Crystal; Space group; Theory; Result
Na2LiAg3C6; R32; PET-MAD-S 1.6 (machine-learned potential); "unit cell volume (hexagonal axes, 36 atoms) 715.3 Å³; volume per atom 19.87 Å³"
SbNbO4; Cmmm; DFT (PBEsol); "cell volume V 158.9 Å³; number of formula units Z 2"